Calculated properties

Calculations on triclinic IrRuTe₆ (P1̄, no. 2) with r²SCAN+rVV10 yield a field gradient Vzz (Ru) of -1.71 ×10²¹ V/m², a quadrupole coupling size (Ru) of 19.0 MHz and a highest NQR line (Ru) of 5.60 MHz.
With r²SCAN+rVV10, we obtain for the tetragonal AlGaBaSe₄ (100) surface (P4/nbm, no. 125) (top layer 2 Se, then BaGaAl) a tensile surface stress averaged over directions of 0.5 N/m.